Q: What does DFT-r2SCAN give for Tl2SiO3 [Cmc21]?
A: The total spin moment per formula unit is 0.00 μB.

Q: What does revTPSS give for Ta2WCo [Fm-3m] (remark: another spin order may be lower)?
A: The total spin moment per formula unit is 1.07 μB.